Simulation summary

1. S5SeSnZn5 [Pm]: PBEsol average of the 6 shortest interatomic distances from the Zn site 2.794 Å